DFT results

We ran r2SCAN+rVV10 with HSE06 band edges on a fluorine atom occupying a tellurium lattice site (F_Te) in CdCu2GeSe2Te2 [C2] (Δμ at the growth limit of lowest defect ΔHf) (remark: further charges may be stable) and found that its ΔEf(q = +1) with the Fermi energy at the VBM is 1.19 eV and its ΔEf(q = -1) with the Fermi energy at the VBM is 2.13 eV.

We ran r2SCAN on the 193Ir Mössbauer spectrum of AsGeIr [P2_1/c] and found that its isomer shift (IS) at the Ir site relative to Ir metal is -0.39 mm/s.

When CuMgScZn [P4/nmm] is calculated with PET-MAD-S 1.6 (machine-learned potential), the energy relative to the ordered F-43m structure is 45.57 meV atom⁻¹.

When CuF6Tl [Fm-3m] is calculated with HSE06, the calculated direct gap Eg^dir is 2.74 eV.

We ran r2SCAN+rVV10 on Ga3LiP4Sn(0001) surface [P3m1] and found that its surface energy is 0.43 J/m2.

We ran r2SCAN+rVV10 on Ni4Sr3 [C2/m] and found that its crystallographic density Dx is 4.44 g/cc, its formation energy with respect to competing phases is 88 meV atom⁻¹, its atomisation energy per atom is 3.57 eV atom⁻¹ and its DOS at the Fermi level is 0.73 per eV per atom.

When FeO7P2Pb [P2_1/c] is calculated with r2SCAN+U (remark: without LO-TO splitting), the maximum zone-center phonon frequency (no LO-TO splitting) is 1149 cm-1.

We ran r2SCAN and r2SCAN+rVV10 on P2Se6TbTl [P2_1] and found that its optical dielectric constant is 7.51, its lattice contribution to the permittivity ε_latt is 4.92, its refr. index is 2.74, its optical birefringence is 0.045, its sub-gap reflectivity R is 0.217 and its electronic part of the polarisability (αel) is 42.3 Å³ per formula unit.

We ran r2SCAN+rVV10 on BiGaSn2 [I-42d] and found that its modulus of elasticity in shear is 21 GPa and its Young's modulus (Y) is 55 GPa.

We ran r2SCAN with spin–orbit coupling on SbTe4V [C2/m] and found that its magneto-crystalline anisotropy energy density K_MCA is 1.73 MJ/m³, its magnetic anisotropy energy (MAE) is 1.9 meV per magnetic atom and its spin magnetisation is 0.10 T.

When CdHg2Zn2Te5 [R3m] is calculated with r2SCAN, the hole effective mass (harmonic mean over directions) is 0.131 m0.

We ran r2SCAN with spin–orbit coupling on electrons in Sr2Zn3O5 [Immm] (remark: The undoped crystal's own electrons and holes change the coefficient by 10 μV/K or more up to 10¹⁸ per cm³ at 900 K, and the second set's often at heavier doping and lower temperature too. Those values hang on the gap, and on giving electrons and holes the same relaxation time. r2SCAN usually makes a gap too narrow. HSE06 gives these bands a gap of 2.01 eV) and found that its thermoelectric power (TEP) at 900 K with doping of 1e+18 per cubic centimetre is -476 μV/K, its thermoelectric power (TEP) at 900 K with doping of 1e+19 per cubic centimetre is -303 μV/K and its thermoelectric power (TEP) at 900 K with doping of 1e+20 per cubic centimetre is -132 μV/K.

We ran r2SCAN on Sr12RhAu6 [R-3] and found that its DOS at EF is 0.47 per eV per atom.

We ran r2SCAN with HSE06 band edges on interstitial hydrogen (H_i) in MoO12Y6 [R-3] (Δμ at the growth limit of lowest defect ΔHf) (remark: further charges may be stable) and found that its ΔEf(q = +1) with the Fermi energy at the VBM is -2.00 eV, its ΔEf(q = 0) with the Fermi energy at the VBM is 0.61 eV and its ΔEf(q = -1) with the Fermi energy at the VBM is 5.21 eV.

We ran r2SCAN on a vanadium atom occupying a tantalum site in Ta2O5 glass (site-averaged value, EF = Ev, elemental references V and Ta, each in the A2 (bcc) structure) (remark: the same calculation in HSE06 failed its lab check; a learned potential made the glass) and found that its formation energy for q = +1 is 2.21 eV, its formation energy for q = 0 is 2.42 eV, its formation energy for q = -1 is 4.62 eV, its formation energy for q = -2 is 7.44 eV and its formation energy for q = -3 is 11.06 eV.

We ran LDA on SrPtWO6 [P312] and found that its lowest zone-center optical phonon frequency (negative if imaginary) is 95.69 cm-1, its mean electronic dielectric constant ε∞ is 5.309 and its long-wavelength index of refraction (isotropic average) is 2.304.

When BiIn2MnS6 [P-1] is calculated with r2SCAN, the F_vib(50 K) is 33 meV atom⁻¹, the F_vib(100 K) is 28 meV atom⁻¹, the F_vib(200 K) is 7 meV atom⁻¹, the F_vib(298 K) is -23 meV atom⁻¹, the F_vib(600 K) is -160 meV atom⁻¹ and the F_vib(1000 K) is -401 meV atom⁻¹.

When Li4S8Tm3Y [R-3m] is calculated with r2SCAN, the formation energy is -2.14 eV atom⁻¹.

We ran r2SCAN with spin–orbit coupling on Ca2NPZn [P2_1/m] and found that its intrinsic Seebeck coefficient along the direction of highest electrical conductivity at 600 K is 757 μV/K, its intrinsic Seebeck coefficient along the direction of highest electrical conductivity at 900 K is 532 μV/K, its zero-doping Seebeck coefficient at 600 K in the second most conductive principal direction is -144 μV/K, its zero-doping Seebeck coefficient at 900 K in the second most conductive principal direction is -92 μV/K, its 600 K undoped thermopower along the axis of third-highest σ is -261 μV/K and its 900 K undoped thermopower along the axis of third-highest σ is -256 μV/K.

We ran PBEsol on Ba3P4Zn2 [C2/m] and found that its bulk modulus B is 51 GPa.

When a gallium atom occupying a magnesium lattice site (Ga_Mg) in magnesium oxide [Fm-3m] is calculated with r2SCAN with HSE06 band edges (remark: further charges may be stable), the unpaired-spin count for q = +1 is 0.00 and the unpaired-spin count for q = 0 is 1.

When Ag4NbO12Ta3 [Im-3m] is calculated with DD-r2SCANH+SOC, the calculated E_gap is 3.57 eV.

We ran r2SCAN+rVV10 on As2Te5 [C2/m] (at 300 kelvin) (remark: metallic, and in good metals electrons carry most of the heat; the lattice part leaves out scattering by electrons, so may be too high) and found that its κL,a is 0.79 W/(m·K), its lattice thermal conductivity κl in the b direction is 2.9 W/(m·K) and its κph ∥ c is 0.71 W/(m·K).

When CdGd4Ir [F-43m] is calculated with r2SCAN, the average Bader charge of Gd is 0.94 e, the average Bader charge of Ir is -2.50 e and the average Bader charge of Cd is -1.27 e.

We ran r2SCAN on a learned potential's paths on migration of the oxygen vacancy in perovskite GaO3Y [Pnma] (ion charge: -2, path: the easiest that leads in all three directions) and found that its 3D migration barrier is 0.64 eV.

When Ca3MgS4 [P4/mmm] is calculated with HSE06, the calculated direct gap Eg^dir is 3.40 eV and the calculated band gap including spin-orbit coupling is 3.37 eV.

We ran r2SCAN+rVV10 shifted to the HSE06 gap on Br12Cs4InSb [P4/mmm] and found that its static refractive index n(0) is 2.04, its optical dielectric constant is 4.16, its n(589 nm) is 1.67, its static electronic birefringence is 0.036, its birefringence at 589 nm is 0.002 and its direct absorption edge (α = 1 μm⁻¹) is 1.31 eV.

We ran LDA on B2NP [P-4m2] (remark: doubtful: it includes the strain energy of another functional's geometry) and found that its formation energy is -0.46 eV atom⁻¹.

When NASICON-type magnesium titanium phosphate is calculated with HSE06, the calculated E_gap is 4.35 eV.

We ran r2SCAN on CuGaPdSr [R3m] and found that its bulk resistivity times mean free path along the axis where the product is largest is 37.5 ×10⁻¹⁶ Ω m².

When N8PuSr3Th3 [R-3m] is calculated with r2SCAN, the Vzz at the Sr nucleus is -7.99 ×10²¹ V/m², the EFG asymmetry (Sr) is 0.56, the abs(CQ) for Sr is 58.9 MHz, the highest pure quadrupole resonance frequency of strontium is 9.57 MHz, the Vzz at the Th nucleus is 55.9 ×10²¹ V/m² and the EFG asymmetry (Th) is 0.45.

We ran r2SCAN+U on cryolite-type sodium hexafluoronickelate(III) and found that its bulk modulus B is 55 GPa.